compound & symmetry & case & theory & remark & result \\
\hline
K$_{2}$LiInAs$_{2}$ & Cmce & oxygen-for-arsenic substitution, Wyckoff site 8f, x = 0, y = 0.1, z = 0.23 & r2SCAN+rVV10 with HSE06 band edges & further charges may be stable & (+/−) defect level above the top of the valence band 1.19 eV; (+/−) defect level below the bottom of the conduction band 0.22 eV \\
C$_{2}$H$_{8}$MnN$_{2}$O$_{4}$Te$_{2}$ & P2$_{1}$/c & at 8 GPa & DFT-HSE06 & - & calculated bandgap energy 2.47 eV \\
C$_{6}$H$_{5}$NO$_{5}$S & P$\bar{1}$ & - & r2SCAN+rVV10 & - & elastic stiffness constant C$_{45}$ 2.4 GPa; elastic stiffness constant C$_{46}$ 5.1 GPa; elastic stiffness constant C$_{56}$ 2.5 GPa \\
Hf$_{4}$Al$_{3}$ & P6/mmm & gap: HSE06 & an index that was given by hand & with an index that was given by hand & mask ΔBF between two pitches 12.0 nm; thickness needed to block 193 nm light to OD 3 52 nm; dense-line contrast of the mask 92.7 %; film refractive index at 193 nm 1.16; imaginary part of the film's refractive index at 193 nm 2.15 \\
Pnma Co2Si(100) on F-43m CuI(110) & - & - & r2SCAN+rVV10 & this method failed a lab check: work of separation & work of interfacial separation 1.61 J/m2 \\
VFe$_{5}$Ni$_{6}$ & C2/m & - & DFT-r2SCAN & - & mean atomic volume 11.3 Å^3/atom \\
Mg$_{3}$Zn$_{9}$Al$_{2}$ & Immm & - & DFT-r2SCAN & - & electronic DOS at the Fermi energy 0.28 per eV per atom \\
Bi$_{2}$OSe$_{2}$ & Cmc2$_{1}$ & - & DFT-PBEsol & - & orientationally averaged effective hole mass (harmonic average) 0.623 m_0; G$_{VRH}$ 21.33 GPa; polycrystalline Young's modulus (Hill) 55.35 GPa; Poisson's ratio (Voigt–Reuss–Hill average) 0.297; longitudinal sound speed in the polycrystalline material 3.001 km s⁻¹; polycrystalline shear wave velocity 1.612 km s⁻¹ \\
TlScP$_{2}$Se$_{7}$ & C2 & - & r2SCAN+rVV10 & - & calculated minimum direct band gap 1.68 eV \\
BaBi$_{2}$O$_{4}$ & C2/m & native oxygen interstitial & r2SCAN+rVV10 with HSE06 band edges & further charges may be stable & zero-phonon line for hole capture in charge state -1 1.92 eV; lattice relaxation energy for hole capture by the -1 charge state 0.90 eV; avg. phonon energy (h⁺ capture at q = -1) 49 meV; Huang–Rhys factor S (lower bound, hole capture, q = -1) 18.1; crossing-point barrier for nonradiative multiphonon hole capture by the center in charge state -1 0.30 eV; emission peak energy for radiative hole capture in charge state -1 1.03 eV \\
FeVO4·H2O & P-1 & - & r2SCAN+U & - & mean Fe spin moment together with the spin it induces in its surroundings 5 Bohr magnetons \\
SrLa$_{2}$O$_{4}$ & Fd$\bar{3}$m & chromium-for-lanthanum substitution, under the most favorable growth conditions for the defect & r2SCAN with HSE06 band edges & - & charge-state +3 formation energy (E$_{F}$ at the VB maximum) -2.68 eV; charge-state +2 formation energy (E$_{F}$ at the VB maximum) -1.80 eV; charge-state 0 formation energy (E$_{F}$ at the VB maximum) 2.24 eV; charge-state -1 formation energy (E$_{F}$ at the VB maximum) 6.16 eV; charge-state -2 formation energy (E$_{F}$ at the VB maximum) 11.38 eV \\